sodium hexachlorohafnate [R3̄, no. 148], temperature: 300 K
functional: r²SCAN+rVV10
lattice thermal conductivity within one 100 nm grain (a): 1.2 W/(m K)
lattice thermal conductivity within one 100 nm grain (b): 1.2 W/(m K)
lattice thermal conductivity within one 100 nm grain (c): 0.41 W/(m K)